{"formula": "ScInN2", "sg": "C2/m", "case": "-1.2% uniaxial strain along [001]", "xc": "r2SCAN", "energy relative to the unstrained cell [meV/atom]": 1.748, "uniaxial stress, positive in tension [GPa]": -3.645}
{"formula": "Li10P2Se12Si", "sg": "P4_2mc", "case": "-1% uniaxial strain along [100]", "xc": "PET-OMat-S (machine-learned potential)", "energy relative to the unstrained cell [meV/atom]": 0.182, "uniaxial stress, positive in tension [GPa]": -0.257}
{"formula": "ordered Al0.5Ga0.5N", "sg": "R3m", "case": "-0.8% biaxial strain in the (0001) plane", "xc": "PBEsol", "energy relative to the unstrained cell [meV/atom]": 2.058, "mean in-plane stress, positive in tension [GPa]": -3.818}
{"formula": "As5In6N", "sg": "P31m", "case": "+0.5% biaxial strain in the (10-10) plane", "xc": "PBEsol", "energy relative to the unstrained cell [meV/atom]": 0.398, "mean in-plane stress, positive in tension [GPa]": 0.531}
{"formula": "CZTS", "sg": "I-4", "case": "-3% uniaxial strain along [001]", "xc": "vdW-DF-cx", "energy relative to the unstrained cell [meV/atom]": 2.586, "uniaxial stress, positive in tension [GPa]": -1.288}
{"formula": "IrTa9", "sg": "C2/m", "case": "+2% uniaxial strain along [010]", "xc": "SevenNet-l3i5 (machine-learned potential)", "energy relative to the unstrained cell [meV/atom]": 1.995, "uniaxial stress, positive in tension [GPa]": 1.763}
{"formula": "carbon", "sg": "R-3m", "case": "+3.6% shear strain between [1-100] and [0001]", "xc": "vdW-DF3-opt1", "remark": "doubtful", "energy relative to the unstrained cell [meV/atom]": -5.037, "shear stress [GPa]": 0.133}
{"formula": "Cl4Cs2RbTl", "sg": "I4/mmm", "case": "+2% uniaxial strain along [001], other dimensions held", "xc": "SCAN+rVV10", "energy relative to the unstrained cell [meV/atom]": 1.647, "uniaxial stress, positive in tension [GPa]": 0.796}
{"formula": "CuLiNaPS4", "sg": "I-4", "case": "+1.6% biaxial strain in the (001) plane", "xc": "r2SCAN+D3(BJ)", "energy relative to the unstrained cell [meV/atom]": 1.190, "mean in-plane stress, positive in tension [GPa]": 0.628}
{"formula": "zinc-blende ZnO", "case": "-2.4% uniaxial strain along [110], other dimensions held", "xc": "r2SCAN+rVV10", "energy relative to the unstrained cell [meV/atom]": 4.805, "uniaxial stress, positive in tension [GPa]": -5.418}
{"formula": "GeSi7", "sg": "P-43m", "case": "-1.2% uniaxial strain along [111]", "xc": "MACE-MPA-0 (machine-learned potential)", "energy relative to the unstrained cell [meV/atom]": 1.445, "uniaxial stress, positive in tension [GPa]": -1.863}
{"formula": "3C-silicon carbide", "case": "+0.5% biaxial strain in the (110) plane", "xc": "AM05", "energy relative to the unstrained cell [meV/atom]": 0.870, "mean in-plane stress, positive in tension [GPa]": 2.764}
{"formula": "CaCdAsH", "sg": "P63mc", "case": "+1% uniaxial strain along [11-20]", "xc": "optB88-vdW", "energy relative to the unstrained cell [meV/atom]": 0.467, "uniaxial stress, positive in tension [GPa]": 0.723}
{"formula": "In5Sn2", "sg": "C2/m", "case": "+1% uniaxial strain along [100]", "xc": "PBEsol", "energy relative to the unstrained cell [meV/atom]": 0.276, "uniaxial stress, positive in tension [GPa]": 0.591}
{"formula": "Ca2RuCoSn4", "sg": "Amm2", "case": "+1.5% biaxial strain in the (001) plane", "xc": "HSE06", "energy relative to the unstrained cell [meV/atom]": 5.054, "mean in-plane stress, positive in tension [GPa]": 2.513}